- potassium scandium oxide (KScO2) (#166), F replacing O, optimal growth conditions for forming the defect: r2SCAN with HSE06 band edges (remark: further charges may be stable) formation energy with Fermi level in mid gap -0.24 eV
- KAtBr2 (R-3m): r2SCAN shifted to the HSE06 gap+SOC refractive index at long wavelengths 1.79, electronic permittivity 3.21, refractive index at 589 nm 1.88, birefringence at long wavelengths 0.574, birefringence at 589 nm 0.701, onset of direct absorption at 1 per μm 2.68 eV
- Pr-Ni-Cd compound Pr2Ni2Cd (#127): r²SCAN absorption of a small sphere in water (400 to 700 nm) 17 μm²/μm³, absorption of a small sphere in water (700 to 1350 nm) 4.7 μm²/μm³
- Mg2Ir2Ge (Immm): r²SCAN field gradient Vzz (Mg) -1.36 ×10²¹ V/m², field gradient's asymmetry (Mg) 0.79, quadrupole coupling size (Mg) 6.53 MHz, highest NQR line (Mg) 1.79 MHz, field gradient Vzz (Ge) 23.3 ×10²¹ V/m², field gradient's asymmetry (Ge) 0.49
- Ca-Cu-Ga compound CaCu2Ga (#194): r²SCAN colour CIELAB (L*) 78, colour CIELAB (a*) 10, colour CIELAB (b*) 3, colour CIELAB (C*) 10
- Sr-Cu-In compound Sr4CuIn3 (#25): r²SCAN wavelength (dip in reflectance) 530 nm, reflectance (dip in reflectance) 44 %
- Sc-Mg compound ScMg3 (#225): r²SCAN reflectance (450 nm) 57 %, reflectance (550 nm) 57 %, reflectance (633 nm) 66 %, reflectance (650 nm) 65 %
- Im-3m K(111) on Fm-3m CaF2(111): r2SCAN+rVV10 with HSE06 band edges (remark: this method failed a lab check: a barrier's change between two metals on one substrate) electron barrier 1.53 eV, hole barrier 7.96 eV
- Cr8Mn (I4/mmm): r²SCAN bulk modulus 80 GPa
- Cl2 I4 Tl2 Zr1 (#12): r2SCAN+rVV10 nearest neighbours (Zr–Cl) 2.43 Å, nearest neighbours (Zr–I) 2.87 Å, nearest neighbours (Tl–Cl) 3.32 Å
- WTaNbAl9 (Fmm2): MACE-MPA-0 (machine-learned potential) (remark: without LO-TO splitting) highest zone-center phonon frequency 380 cm-1
- Se2 Te1 Zn3 (#119), under uniaxial strain of +3% in the [100] direction, other dimensions fixed: WC+SOC mean electron effective mass 0.06 m_e
- palladium indium telluride (Pd5InTe) (#123): r²SCAN states at Fermi level with spin-orbit coupling 0.41 per eV per atom
- NbSi2 on GaSb(110): r²SCAN interface energy 1.53 J/m²
- Ca-Pt-Cu compound CaPtCu (#74): r²SCAN (remark: metallic, and in good metals electrons carry most of the heat) bulk over shear modulus 2.33, longitudinal sound speed 4.32 km/s, transverse sound speed 2.25 km/s, mean sound speed 2.52 km/s, Debye temperature 289 K, minimum lattice thermal conductivity 0.73 W/(m K)
- K2SrPuBr6 (P21/c): r2SCAN+U energy above hull 7 meV/atom, density 4.03 g/cm³